Calculations on LiHfIrPb in F-43m, No. 216 with MS2 yield a cell volume V of 270.5 Å³ and a number of atoms in the cell of 16.